DFT results

compound, symmetry, method, result
La4Co2Pd, "I-42d, tetragonal", r2SCAN meta-GGA, unscreened free-electron (Drude) plasma energy 1.48 eV; minimum unscreened ħω_p over polarizations 1.26 eV; lowest plasmon energy 10.33 eV; −ε1/ε2 at 633 nm 0.14; αs (opaque sample) 39 %; T_lum (film thickness 10 nm) 19 %
WMoB2, "I-4m2, tetragonal", r2SCAN meta-GGA, unscreened free-electron (Drude) plasma energy 5.62 eV; minimum unscreened ħω_p over polarizations 4.74 eV; −ε1/ε2 at 633 nm 0.08; αs (opaque sample) 35 %; T_lum (film thickness 10 nm) 15 %; hyperbolic spectral bandwidth Δ(ħω) 0.00 eV
Ag2Au9Ga, "P4/mmm, tetragonal", r2SCAN meta-GGA, unscreened free-electron (Drude) plasma energy 7.11 eV; minimum unscreened ħω_p over polarizations 6.96 eV; −ε1/ε2 at 633 nm 2.4; αs (opaque sample) 22 %; T_lum (film thickness 10 nm) 49 %; hyperbolic spectral bandwidth Δ(ħω) 0.00 eV
NbP, "P-6m2, hexagonal", r2SCAN meta-GGA, unscreened free-electron (Drude) plasma energy 2.20 eV; minimum unscreened ħω_p over polarizations 1.97 eV; lowest plasmon energy 20.84 eV; αs (opaque sample) 50 %; T_lum (film thickness 10 nm) 21 %; hyperbolic spectral bandwidth Δ(ħω) 0.00 eV
Ca2Rh4ZnGe3, "P-4m2, tetragonal", r2SCAN meta-GGA, unscreened free-electron (Drude) plasma energy 3.96 eV; minimum unscreened ħω_p over polarizations 3.33 eV; lowest plasmon energy 14.01 eV; −ε1/ε2 at 633 nm 0.31; αs (opaque sample) 39 %; T_lum (film thickness 10 nm) 28 %
Pd7InP2Te2, "I4/mmm, tetragonal", r2SCAN meta-GGA, unscreened free-electron (Drude) plasma energy 4.82 eV; minimum unscreened ħω_p over polarizations 1.76 eV; lowest plasmon energy 15.39 eV; −ε1/ε2 at 633 nm 0.58; αs (opaque sample) 32 %; T_lum (film thickness 10 nm) 21 %
Ca4AlGe3, "Pmm2, orthorhombic", r2SCAN meta-GGA, unscreened free-electron (Drude) plasma energy 2.44 eV; minimum unscreened ħω_p over polarizations 0.84 eV; lowest plasmon energy 13.20 eV; αs (opaque sample) 58 %; T_lum (film thickness 10 nm) 33 %; hyperbolic spectral bandwidth Δ(ħω) 0.49 eV
TiTaTe4, "P2/m, monoclinic", r2SCAN+rVV10, unscreened free-electron (Drude) plasma energy 3.45 eV; minimum unscreened ħω_p over polarizations 0.98 eV; lowest plasmon energy 17.80 eV; αs (opaque sample) 57 %; T_lum (film thickness 10 nm) 55 %; hyperbolic spectral bandwidth Δ(ħω) 0.23 eV
Nb4NiRh4, "I4/mmm, tetragonal", r2SCAN meta-GGA, unscreened free-electron (Drude) plasma energy 3.35 eV; minimum unscreened ħω_p over polarizations 3.17 eV; lowest plasmon energy 10.13 eV; αs (opaque sample) 38 %; T_lum (film thickness 10 nm) 11 %; hyperbolic spectral bandwidth Δ(ħω) 0.00 eV
TiVW14, "Cmmm, orthorhombic", r2SCAN meta-GGA, unscreened free-electron (Drude) plasma energy 5.95 eV; minimum unscreened ħω_p over polarizations 5.85 eV; lowest plasmon energy 16.00 eV; −ε1/ε2 at 633 nm 0.04; αs (opaque sample) 37 %; T_lum (film thickness 10 nm) 19 %
LaYBi, "I4/mmm, tetragonal", r2SCAN+rVV10, unscreened free-electron (Drude) plasma energy 3.30 eV; minimum unscreened ħω_p over polarizations 1.87 eV; lowest plasmon energy 12.30 eV; αs (opaque sample) 50 %; T_lum (film thickness 10 nm) 34 %; hyperbolic spectral bandwidth Δ(ħω) 0.00 eV
Hf4NbSn3, "I4/mcm, tetragonal", r2SCAN meta-GGA, unscreened free-electron (Drude) plasma energy 2.61 eV; minimum unscreened ħω_p over polarizations 1.95 eV; lowest plasmon energy 17.35 eV; αs (opaque sample) 49 %; T_lum (film thickness 10 nm) 29 %; hyperbolic spectral bandwidth Δ(ħω) 0.00 eV
BaIn2Ga2, "I4/mmm, tetragonal", r2SCAN meta-GGA, unscreened free-electron (Drude) plasma energy 5.10 eV; minimum unscreened ħω_p over polarizations 3.67 eV; lowest plasmon energy 10.85 eV; −ε1/ε2 at 633 nm 0.13; αs (opaque sample) 37 %; T_lum (film thickness 10 nm) 21 %
Y3MgC, "Pm-3m, cubic", r2SCAN meta-GGA, unscreened free-electron (Drude) plasma energy 2.07 eV; lowest plasmon energy 12.58 eV; αs (opaque sample) 54 %; T_lum (film thickness 10 nm) 26 %; mean imaginary dielectric constant ε₂ due to interband transitions at wavelengths of 800 to 2500 nm 15
Mg3Zn4Ga4, "Immm, orthorhombic", r2SCAN meta-GGA, unscreened free-electron (Drude) plasma energy 7.15 eV; minimum unscreened ħω_p over polarizations 4.40 eV; lowest plasmon energy 13.18 eV; αs (opaque sample) 26 %; T_lum (film thickness 10 nm) 7 %; hyperbolic spectral bandwidth Δ(ħω) 0.27 eV
ScHf4P5, "R-3m, rhombohedral", r2SCAN meta-GGA, unscreened free-electron (Drude) plasma energy 5.02 eV; minimum unscreened ħω_p over polarizations 4.09 eV; lowest plasmon energy 19.28 eV; αs (opaque sample) 43 %; T_lum (film thickness 10 nm) 45 %; hyperbolic spectral bandwidth Δ(ħω) 0.00 eV
Hf6CO, C2/m, r2SCAN meta-GGA, unscreened free-electron (Drude) plasma energy 3.09 eV; minimum unscreened ħω_p over polarizations 2.44 eV; lowest plasmon energy 17.50 eV; αs (opaque sample) 45 %; T_lum (film thickness 10 nm) 24 %; hyperbolic spectral bandwidth Δ(ħω) 0.00 eV
Sr2ZnAl, "R3m, rhombohedral", r2SCAN+rVV10, unscreened free-electron (Drude) plasma energy 3.52 eV; minimum unscreened ħω_p over polarizations 3.40 eV; lowest plasmon energy 9.84 eV; −ε1/ε2 at 633 nm 1.0; αs (opaque sample) 38 %; T_lum (film thickness 10 nm) 52 %
ErPd2Si, "Pnma, orthorhombic", r2SCAN meta-GGA, unscreened free-electron (Drude) plasma energy 2.54 eV; minimum unscreened ħω_p over polarizations 2.06 eV; lowest plasmon energy 15.63 eV; αs (opaque sample) 46 %; T_lum (film thickness 10 nm) 24 %; hyperbolic spectral bandwidth Δ(ħω) 0.00 eV
NiPdCuAl, "I-4m2, tetragonal", r2SCAN meta-GGA, unscreened free-electron (Drude) plasma energy 6.52 eV; minimum unscreened ħω_p over polarizations 5.47 eV; lowest plasmon energy 16.68 eV; −ε1/ε2 at 633 nm 0.49; αs (opaque sample) 35 %; T_lum (film thickness 10 nm) 30 %
CeNi2Sn2, "I4/mmm, tetragonal", r2SCAN meta-GGA, unscreened free-electron (Drude) plasma energy 3.72 eV; minimum unscreened ħω_p over polarizations 3.60 eV; αs (opaque sample) 48 %; T_lum (film thickness 10 nm) 43 %; mean imaginary dielectric constant ε₂ due to interband transitions at wavelengths of 800 to 2500 nm 25
Pd6Au2In, "C2/m, monoclinic", r2SCAN meta-GGA, unscreened free-electron (Drude) plasma energy 4.34 eV; minimum unscreened ħω_p over polarizations 3.90 eV; −ε1/ε2 at 633 nm 0.52; αs (opaque sample) 33 %; T_lum (film thickness 10 nm) 25 %; hyperbolic spectral bandwidth Δ(ħω) 0.00 eV
Ca3CuZn3, C2/m, r2SCAN meta-GGA, unscreened free-electron (Drude) plasma energy 3.64 eV; minimum unscreened ħω_p over polarizations 2.42 eV; lowest plasmon energy 11.10 eV; −ε1/ε2 at 633 nm 1.2; αs (opaque sample) 27 %; T_lum (film thickness 10 nm) 40 %
YAu4In, P4/mmm, r2SCAN meta-GGA, unscreened free-electron (Drude) plasma energy 6.02 eV; minimum unscreened ħω_p over polarizations 5.37 eV; lowest plasmon energy 10.87 eV; −ε1/ε2 at 633 nm 1.2; αs (opaque sample) 26 %; T_lum (film thickness 10 nm) 36 %
YZr2Ag, "P4mm, tetragonal", r2SCAN meta-GGA, unscreened free-electron (Drude) plasma energy 3.19 eV; minimum unscreened ħω_p over polarizations 2.68 eV; lowest plasmon energy 12.75 eV; −ε1/ε2 at 633 nm 0.47; αs (opaque sample) 38 %; T_lum (film thickness 10 nm) 26 %
La3IrSn3Ge2, P-62m, r2SCAN meta-GGA, unscreened free-electron (Drude) plasma energy 2.98 eV; minimum unscreened ħω_p over polarizations 2.23 eV; lowest plasmon energy 13.58 eV; αs (opaque sample) 45 %; T_lum (film thickness 10 nm) 22 %; hyperbolic spectral bandwidth Δ(ħω) 0.00 eV
MgRh14Ir, P4/mmm, r2SCAN meta-GGA, unscreened free-electron (Drude) plasma energy 6.06 eV; minimum unscreened ħω_p over polarizations 5.61 eV; lowest plasmon energy 8.85 eV; −ε1/ε2 at 633 nm 1.3; αs (opaque sample) 17 %; T_lum (film thickness 10 nm) 12 %
ScGeO, "P4/nmm, tetragonal", r2SCAN meta-GGA, unscreened free-electron (Drude) plasma energy 6.60 eV; minimum unscreened ħω_p over polarizations 0.95 eV; lowest plasmon energy 14.36 eV; −ε1/ε2 at 633 nm 0.39; αs (opaque sample) 40 %
Ag6Al, "R-3, rhombohedral", r2SCAN meta-GGA, unscreened free-electron (Drude) plasma energy 8.10 eV; minimum unscreened ħω_p over polarizations 7.87 eV; −ε1/ε2 at 633 nm 4.7; αs (opaque sample) 15 %; T_lum (film thickness 10 nm) 52 %; hyperbolic spectral bandwidth Δ(ħω) 0.00 eV
Hf2CP, "P63/mmc, hexagonal", r2SCAN meta-GGA, unscreened free-electron (Drude) plasma energy 4.53 eV; minimum unscreened ħω_p over polarizations 2.16 eV; lowest plasmon energy 20.46 eV; αs (opaque sample) 52 %; T_lum (film thickness 10 nm) 32 %; hyperbolic spectral bandwidth Δ(ħω) 0.60 eV
Mg2ZrZn6, "P6/mmm, hexagonal", r2SCAN meta-GGA, unscreened free-electron (Drude) plasma energy 5.83 eV; minimum unscreened ħω_p over polarizations 5.16 eV; lowest plasmon energy 13.45 eV; −ε1/ε2 at 633 nm 0.73; αs (opaque sample) 29 %; T_lum (film thickness 10 nm) 25 %
Heusler Rh2MnSn, "Fm-3m, cubic", r2SCAN meta-GGA, unscreened free-electron (Drude) plasma energy 4.86 eV; lowest plasmon energy 6.14 eV; αs (opaque sample) 49 %; T_lum (film thickness 10 nm) 31 %; mean imaginary dielectric constant ε₂ due to interband transitions at wavelengths of 800 to 2500 nm 18